First-principles data

Compound; Space group; System; Functional; Remark; Result
BiCs₅H₂; Cmcm; -; r2SCAN+rVV10; -; "unsigned quadrupole coupling constant (QCC) of H 0.0024 MHz; highest-frequency H NQR line 0.0022 MHz"
wurtz-kesterite ZnAg₂SiS₄; -; Zn on the Ag site, site 2a at 0.23 0.32 0.75; r2SCAN with HSE06 band edges; -; "no. of unpaired e⁻ (charge +1) 0.00; no. of unpaired e⁻ (charge 0) 1; no. of unpaired e⁻ (charge -1) 0.00"
Zr₃Te₄; P6₃/m; -; r2SCAN+rVV10; -; "bare intraband plasma frequency ħω_p 1.71 eV; lowest of the three principal unscreened plasma energies 1.40 eV; lowest plasmon energy 17.17 eV; total solar absorptance of an opaque surface 58 %; VLT (10 nm film) 46 %; energy width ΔE of the hyperbolic window 0.00 eV"
La₀.₄₆₇Y₀.₅₃₃Ir₃B₂; P6/mmm; configurationally random alloy; DFT (r2SCAN); -; "mixing energy per atom (ΔE_mix) 5.1 meV per atom; ΔH_mix/[x(1 − x)] 0.123 eV per shared site; theoretical density 14.44 g/cm^3; excess volume relative to Vegard's law 0.1 %"
Sr3ScP3; P21/c; S on P's site, site 4e at 0.38 0.08 0.66; r2SCAN+rVV10 with HSE06 band edges; further charges may be stable; "(+/0) donor level above the valence band 1.99 eV; (+/0) donor level below the conduction band 0.36 eV"
CrAlPdO₆; P4₂nm; -; DFT (r2SCAN); -; "unsigned quadrupole coupling constant (QCC) of Cr 28.7 MHz; highest-frequency Cr NQR line 14.8 MHz"
cubic GaSb(110)/tetragonal CdSnAs₂(110) heterostructure; -; -; r2SCAN+rVV10 with dielectric-dependent hybrid r2SCAN band edges; not checked against measurements; "valence band offset Ev(GaSb) − Ev(CdSnAs₂) 0.51 eV; conduction band offset Ec(GaSb) − Ec(CdSnAs₂) 0.89 eV"
Ge₃SeTe₂; P3m1; -; vdW-DF-C09; -; computed band gap 0.64 eV
PuMnRbO₆; P312; -; DFT (r2SCAN); -; "size of the spin moment per manganese atom with spin-orbit interaction included 2.42 μ_B; size of the spin moment per plutonium atom with spin-orbit interaction included 1.16 μ_B; net spin magnetic moment including spin–orbit interaction 3.95 μB per formula unit"
NaCuPO4; P212121; -; DFT (r2SCAN); -; "energy above hull (E_hull) 6 meV per atom; E_coh per atom 4.79 eV/atom; theoretical density 3.63 g/cm^3"
Sr₂GeO₄ (strontium orthogermanate); I4/mmm; -; DFT (r2SCAN); -; bulk modulus B 133 GPa
SnZrSe₄; P2₁/m; isolated sheet, 2 layers; HSE06+D3; -; surface EA 5.07 eV
Co₇Y₂B₃; P6/mmm; -; DFT (r2SCAN); -; enthalpy of formation -0.31 eV/atom
GaV₂Nb; P4/mmm; -; DFT (r2SCAN); -; avg. Im ε_inter for λ from 800 to 2500 nm 34
Ru7Al; P-6m2; -; vdW-DF2; -; density of states N(E) averaged over approximately EF ± 0.2 eV 0.947 states/eV per atom
Ir₅NiZr₆; Immm; -; DFT (r2SCAN); -; "electric field gradient (EFG) Vzz at nickel nuclei -1.21 ×10²¹ V/m²; electric field gradient asymmetry η at the nickel nucleus 0.32; unsigned quadrupole coupling constant (QCC) of Ni 4.76 MHz; highest-frequency Ni NQR line 2.42 MHz"
BiIn₅; Cmmm; -; DFT (r2SCAN); -; "n(Bi 6p) per atom summed over filled states 3.0; barycentre of the filled part of the Bi 6p band referenced to the Fermi energy -2.77 eV"
V3WIr4; Cmmm; -; DFT (r2SCAN); -; electronic density of states at the Fermi level N(EF) 0.74 per eV per atom
(001) Fe₂LaCaO₆ surface; Pmn2₁; top layer 2 O, then O, from the bulk band edges; hybrid DFT (HSE06); -; surface ionization potential 6.15 eV
Ca₅Sb₃F; I4/mcm; conduction electrons; r2SCAN with spin–orbit coupling; The undoped crystal's own electrons and holes change the coefficient by 10 μV/K or more up to 10¹⁸ per cm³ at 600 K and up to 10¹⁹ at 900 K, and the second set's often at heavier doping and lower temperature too. Those values hang on the gap, and on giving electrons and holes the same relaxation time. r2SCAN usually makes a gap too narrow. HSE06 gives these bands a gap of 0.81 eV; "maximum PF/τ at room temperature 11 ×10¹⁰ W/(m K² s); maximum PF/τ at 600 K 29 ×10¹⁰ W/(m K² s); maximum PF/τ at 900 K 43 ×10¹⁰ W/(m K² s)"
CdSnN₂ (cadmium tin nitride); I4̄2d; -; DFT (r2SCAN); -; lowest optical phonon frequency at Γ (imaginary shown as negative) 103.4 cm⁻¹
MoNi₄/ZnS(001) interface; -; -; DFT (r2SCAN); -; γ_int 1.39 J/m²
ZnInVF6; C2; -; r2SCAN+U; -; "modulus of rigidity (G) 11.8 GPa; Young's modulus E 32.0 GPa; Poisson's ratio 0.36; theoretical density 3.92 g/cm^3; K 33.8 GPa; AU 1.2"
Zn₂SrBaO₂Se₂; P3m1; missing Sr atom, in the growth that favours it most; r2SCAN with HSE06 band edges; further charges may be stable; defect formation energy with EF halfway between the VBM and CBM 2.73 eV